Computed values

CoBr2 (P-3m1), sheet, 2 layers | r2SCAN+rVV10 | cleavage energy 0.24 J/m2
Co2NiTe6 (P-31m), sheet, 1 layer | DFT-LDA | cleavage energy 0.66 J/m2
trigonal MnCa2I6 (#162), 2D sheet, 1-layer | r2SCAN+rVV10 | cleavage energy 0.17 J/m2
trigonal PdLi2Br6 (#162), 2D sheet, 4 ML | vdW-DF2 | cleavage energy 0.21 J/m2
rhombohedral ZnTe (#166), 2D sheet, 3 ML | rVV10 | cleavage energy 0.38 J/m2
triclinic AgC2S2O6F6 (#2), 2D sheet, 2 ML | rVV10 | cleavage energy 0.16 J/m2
trigonal ZnPbSeTe (#156), 2D sheet, 3 ML | r2SCAN+D3(BJ) | cleavage energy 0.37 J/m2
monoclinic MoNbSe4 (#12), 2D sheet, 3 ML | r2SCAN+D3(BJ) | cleavage energy 0.51 J/m2